Calculated properties

Task: estimate the r²SCAN result for AgPdF3 in Pm-3m.
Answer: volume of the unit cell (Z = 1) 74.55 Å³